According to r2SCAN, F12Fe2KLi2Rb3(001) in P4/nmm has a surface energy γ of 0.45 J m-2. At the r2SCAN level, FeTa2W in P4/mmm shows a modulus of rigidity of 78.7 GPa, an E-modulus of 211 GPa, a lateral contraction ratio ν of 0.34, a crystallographic density Dx of 15.9 g/cm^3, a bulk modulus of 223 GPa and a universal elastic anisotropy index of 0.25. According to HSE06, the Be_Al-H_i associate in w-AlN has a (0/−2) charge transition level above the VBM of 4.44 eV and a (0/−2) charge transition level below the CBM of 1.16 eV. According to r2SCAN+SOC, HfN3TiZr in P-6m2 has a DOS near EF (about ±0.4 eV) of 0.278 states/eV per atom. According to HSE06, Hf2Ni3V in R-3m (remark: doubtful: it includes the strain energy of another functional's geometry) has a heat of formation of -0.26 eV/atom. At the r2SCAN level, Hf2NbRh5 in Pbam shows a colour parameter L* of 77, an a* value of 0.00, a b* coordinate in CIELAB colour space of 1 and a colour coordinate C* (CIELAB) of 1. According to r2SCAN, CoHf3Te in P21/m has a density of states at the Fermi level of 0.77 per eV per atom. At the r2SCAN+rVV10 level, F8GeIr in P-1 shows a maximum local moment m_max of 0.44 μB and a μ_0M_s of 0.00 T. According to HSE06, AlAu7 in P-1 has a DOS near EF (about ±0.2 eV) of 0.238 states/eV per atom. At the HSE06 level, BrCa2NiO3 in P4/nmm shows a highest Ni on-site moment magnitude within atom-centered spheres of 0.91 μB and a highest O on-site moment magnitude within atom-centered spheres of 0.13 μB. According to LDA, Hf3Te2 in I4/mmm (+3% uniaxial strain along [100]) has an average volume per atom of 23.4 Å³ per atom. According to r2SCAN, Ga5Ge2 in Pnma (no spin) has a heat of formation of 0.03 eV/atom. At the r2SCAN level, B11 AgTi shows a frequency-pressure slope of the highest phonon mode of 3.2 cm-1/GPa, a Grüneisen parameter γi of the highest-wavenumber mode of 1.20, a lowest Grüneisen parameter among modes from 50 cm-1 upward of 0.97 and a bulk modulus (K) of 114 GPa. According to r2SCAN, AgO8RbTc2 in C2/m has a Bader volume averaged over Rb sites of 26.5 Å^3, a Bader volume averaged over Ag sites of 18.4 Å^3, a Bader volume averaged over Tc sites of 10.9 Å^3 and a Bader volume averaged over O sites of 16.8 Å^3. At the PBEsol level, MgTe in F-43m (+1.6% biaxial strain in the (001) plane) shows a directionally averaged long-wavelength refractive index of 2.365 and a signed birefringence (nε − nω) of -0.013. According to HSE06, Lu2Mn2O7 in Fd-3m has an average volume per atom of 10.7 Å³ per atom. According to r2SCAN+U, double perovskite Ca2FeO6Sb has a ⟨q_Bader⟩(Ca) of 1.61 e, a ⟨q_Bader⟩(Fe) of 1.96 e, a ⟨q_Bader⟩(Sb) of 3.04 e and a ⟨q_Bader⟩(O) of -1.37 e. At the r2SCAN level, Na2Tm2B2TeO10 in P21/c (at 300 K) shows an a-axis lattice thermal conductivity of a single 100 nm grain of 2.1 W m⁻¹ K⁻¹, a lattice thermal conductivity along the b axis within a single 100 nm grain of 2.3 W m⁻¹ K⁻¹ and a c-axis κph within one 100 nm crystallite of 3.4 W m⁻¹ K⁻¹. According to r2SCAN+rVV10, Ba3InBi3 in Cmce has a density-of-states mass of conduction electrons of 0.42 m₀, a Nc at room temperature of 6.8e+18 per cm³, an energy separation to the next conduction band of 0.35 eV, a hole effective mass of 0.41 m₀, a DOS effective mass m*_DOS (holes) of 0.50 m₀ and a valence-band effective DOS at room temperature of 8.9e+18 per cm³. At the r2SCAN level, Al4Ca3O10Zn(010) in Pca21 shows a surface ionization potential of 5.71 eV. At the r2SCAN+rVV10 level, BaFrPSe4 in P21/m shows an E_hull of 0.0 meV atom⁻¹, a crystallographic density Dx of 5.05 g/cm^3 and a formation energy per atom including spin-orbit coupling of -1.245 eV/atom. At the HSE06 + SOC level, CaCuScSe3 in P21/m shows an intrinsic electrical conductivity divided by the relaxation time at 600 K of 6.7e-05 ×10¹⁸ per Ω m s and an intrinsic electrical conductivity divided by the relaxation time at 900 K of 0.0055 ×10¹⁸ per Ω m s. According to r2SCAN + SOC, Ni2Rh in Cmcm has a magnetic anisotropy constant K of 1.74 MJ/m³, a magnetocrystalline anisotropy energy of 0.13 meV per magnetic atom, a μ₀H_K of 5.0 T, a magnetic hardness parameter κ of 1.69, a theoretical limit of the magnetic energy product (BH)_max of 153 kJ/m³ and a spin magnetization μ₀M of 0.88 T. At the r2SCAN+rVV10 level, BiTiV in I4/mmm shows a ρ × λ (worst axis) of 230 ×10⁻¹⁶ Ω m². According to r2SCAN shifted to the HSE06 gap, AcIK2O6 in Fm-3m has a lowest photon energy with direct absorption coefficient α_dir ≥ 10 μm⁻¹ of 5.96 eV, a direct absorption coefficient at 589 nm of 0.00 per μm and a maximum theoretical PV efficiency for a 0.5-micrometer-thick absorber (direct absorption only) of 0.0 %. According to r2SCAN+rVV10, Cmcm YGe(010)/I4/mmm HfH2(101) has an ideal work of separation of 2.21 J m-2, a minimum interfacial distance of 2.24 angstrom and a work function of YGe minus that of HfH2 of 0.626 eV. According to HSE06, Br8Cu2MnRb3 in P-3m1 has a calculated Eg (one spin channel) of 4.33 eV. At the r2SCAN level, Cd2Ge2NSb3(100) in C2 shows a surface energy γ of 0.45 J m-2. At the r2SCAN+rVV10 level, 75.8SiO2-14.3TiO2-6B2O3-3.8Al2O3 glass (mol%) (remark: a learned potential made the glass) shows a κ_min (Cahill-Pohl, 300 K) of 1.0 W m⁻¹ K⁻¹, a high-temperature minimum thermal conductivity (Cahill model) of 1.1 W m⁻¹ K⁻¹, a vL of 5.44 km s⁻¹ and a transverse speed of sound of 3.23 km s⁻¹. According to r2SCAN, Ca8MgZn2 in C2/m has a d ln μ/d ln V of the magnetic moment μ of 0.11 and a bulk modulus of 21.6 GPa. According to HSE06, the point defect F_Se in Cd3HgSe4 in P-43m has a (+1/0) charge transition level above the VBM of 1.07 eV and a donor ionization energy (+1/0) of 0.00 eV. At the r2SCAN level, P2Se2O9 in Cc (remark: signs depend on the cell's orientation) shows an EO coefficient r23 of -2.18 pm/V, an EO coefficient r21 of -2.11 pm/V, an EO coefficient r53 of -2.00 pm/V and an EO coefficient r42 of -0.87 pm/V.